First-principles data

[DFT (r2SCAN)] NbW2 (space group I4/mmm): conventional cell volume = 99.06 Å³, number of atoms in the cell = 6
[vdW-DF2] epsilon-Cu3Sn (space group Pmmn) (remark: doubtful: it relaxed to a cell whose proportions differ from the given one's by over 8%): cell volume = 134.8 Å³, number of atoms in the cell = 8